r2SCAN meta-GGA gives Ca2MgNi3N3 (P-62m) a cell volume (Z = 1) of 146.2 Å³.
SevenNet-l3i5 (machine-learned potential) predicts that CdPbTe2 (P3m1) has a cell volume of 167.8 Å³ and a number of formula units Z of 1.
TM gives V8Pt (I4/mmm) a cell volume (Z = 2) of 241.4 Å³.
r2SCAN+rVV10 predicts that CoNi2Si6 (I4/mmm) has a cell volume of 227.6 Å³, a number of formula units Z of 2 and a volume per atom of 12.65 Å³.
r2SCAN meta-GGA predicts that CsSnBr2I (Amm2) has a cell volume (Z = 2) of 422.7 Å³.
rigid-ion Morse (force field) gives MnTiO3-I (remark: not the ground state) a cell volume (hexagonal axes, 30 atoms) of 336.5 Å³.
RPBE gives Zr2Co (I4/mcm) a cell volume (Z = 4) of 227.0 Å³.
DFT (PBE) gives CsLi4Pt8 (P-6m2) a cell volume of 270.4 Å³, a number of formula units Z of 1 and a volume per atom of 20.80 Å³.